Cs3Rb2KH6 (No. 12)
functional: r2SCAN+rVV10
dNN(K–H): 2.88 Å
dNN(Rb–H): 2.96 Å
dNN(Cs–H): 3.09 Å